Calculated properties

Formula  Symmetry  Theory  Result
CsRbMnH6  F-43m, cubic  PET-OMat-S+D3(BJ) (machine-learned potential)  cell volume V 659.9 Å³; number of atoms in the cell 36
Y2Sn3Sb  I4_1/amd, tetragonal  r2SCAN+rVV10  cell volume V (24 atoms) 631.0 Å³
HfCoNiSi2  I-4m2  DFT (PBE)  cell volume V 135.3 Å³; number of formula units Z 2; volume per atom 13.53 Å³
Hf4GaC2Se  P-6m2, hexagonal  r2SCAN+rVV10  cell volume V 127.0 Å³; number of atoms in the cell 8
In3N2As  P3m1, trigonal  r2SCAN-L  cell volume V 233.3 Å³; number of atoms in the cell 12
glaserite-type Cs3NaMo2O8  -  LC-ωPBE  cell volume V 291.5 Å³; number of formula units Z 1; volume per atom 20.82 Å³
Y2GeSiO7  Cm, monoclinic  DFT (PBE)  cell volume V 305.8 Å³; number of formula units Z 2
Ta  Pmma  r2SCAN meta-GGA  cell volume V (8 atoms) 145.2 Å³